Calculated properties

MACE-MPA-0 (a learned potential that was trained on PBE), at its own relaxed structure and not DFT's predicts that C15 TaCo2 has a cell volume V of 306.0 Å³ and a number of formula units Z of 8.
PBE predicts that monoclinic Hg4SSe2Te (Cm) has a cell volume V of 501.2 Å³, a number of formula units Z of 2 and a volume per atom of 31.32 Å³.